Simulation summary

Q: What does SevenNet-l3i5 (machine-learned potential) give for GaAlSb₂ [C222]?
A: The lowest optical phonon at the zone centre (negative if imaginary) is 42.65 cm⁻¹.

Q: What does r2SCAN give for LiMgTl₂ [R3̄m]?
A: The density is 7.77 g/cm³, the cohesive energy is 1.98 eV/atom and the states at Fermi level is 0.38 per eV per atom.

Q: What does r2SCAN give for BaSr₂Ti₃O₉ [P3̄m1]?
A: The energy of formation is -3.48 eV/atom.

Task: estimate the PBE result for OsAlSi [P2₁3].
Answer: theoretical band gap 0.00 eV

Task: estimate the r2SCAN+D4 result for Se₆Br₄ [C2/m].
Answer: density 4.15 g/cm³ and energy above competing phases 94 meV/atom

Q: What does PBEsol give for V2Pd [P4/nmm]?
A: The density is 8.54 g/cm³ and the states at Fermi level is 0.85 per eV per atom.

Task: estimate the r2SCAN result for TlAlTe₂ [C2] (no spin).
Answer: volume 35.7 Å³/atom

Q: What does PBEsol give for Na₃LiNb₄O₁₂ [C2]?
A: The mean electron mass is 3.36 m_e.

Task: estimate the r2SCAN result for Cr3Si-type Nb₃Sb (remark: doubtful).
Answer: density of states within about 0.2 eV of the Fermi level 0.431 states/eV per atom

Q: What does r2SCAN give for double perovskite Sr₂CoNbO₆ [Fm3̄m]?
A: The net moment is 0.00 μB/atom.

Task: estimate the PBEsol result for SrPd₂H₃ [Immm].
Answer: density 7.27 g/cm³ and states at Fermi level 0.14 per eV per atom

Q: What does r2SCAN give for cubic YSn₃?
A: The electron-phonon coupling constant λ is 1.279 and the electrons' mean free path at 300 K is 3.681 nm.

Task: estimate the PBE result for a (112̄0)-oriented rhombohedral LiNbO₃ surface [R3c] (7.7 Å film) (remark: doubtful: it includes the strain energy of another functional's geometry).
Answer: surface energy 1.04 J/m2

Task: estimate the r2SCAN+rVV10 result for Rb₂Ni₄O₈(NO₃) [P3m1].
Answer: density 3.72 g/cm³, energy above competing phases 2 meV/atom, cohesive energy 4.33 eV/atom and states at Fermi level 0.10 per eV per atom

Task: estimate the PBEsol result for MgZn₂Se₂Te [P3m1].
Answer: elastic constant C13 33.10 GPa, elastic constant C33 91.83 GPa, elastic constant C44 15.32 GPa, Poisson's ratio (Hill average) 0.332, longitudinal speed of sound in a polycrystal 4.078 km/s and transverse speed of sound in a polycrystal 2.045 km/s

Task: estimate the r2SCAN result for SrThAs₂ [R3̄m].
Answer: static permittivity 25.8